Simulation summary

formula & symmetry & system & theory & result & measured \\
\hline
rutile-type silica (SiO2) & - & - & DFT-PBEsol & lowest optical phonon frequency at Γ (imaginary shown as negative) 216.7 cm⁻¹; linear CTE α_avg (300 K) 4.112 ppm/K; linear thermal expansivity normal to the c-axis at 300 K 5.193 ppm/K; linear expansion coefficient α∥c at 300 K 1.951 ppm/K; thermodynamic Grüneisen parameter γth at 300 K 1.196; Cp (300 K) 42.39 J/(mol K) & linear thermal expansion coefficient 7.8 10⁻⁶/K (stishovite, along a, 300 K), linear thermal expansion coefficient 4.1 10⁻⁶/K (stishovite, along c, 298 to 673 K), Grüneisen parameter 1.35 (stishovite, 298 K), heat capacity 42.2 J/(mol K) (stishovite, 298 K, assessed from experimental data) \\
MgO & Fm-3m & at 3 GPa & DFT-PBEsol & linear CTE α_avg (300 K) 9.876 ppm/K; thermodynamic Grüneisen parameter γth at 300 K 1.516; Cp (300 K) 37.30 J/(mol K); entropy at 298.15 K 26.88 J/(mol K) & MgO (Fm-3m) at ambient pressure: linear thermal expansion coefficient 13.8 10⁻⁶/K (293 to 1273 K), heat capacity 37.15 J/(mol K) (single crystal, 298 K, macrocrystal); MgO (NaCl structure, Fm-3m) at ambient pressure: Grüneisen parameter 1.54 (from thermal data); MgO (cubic, Fm-3m) at ambient pressure: standard entropy 27 J/(mol K) \\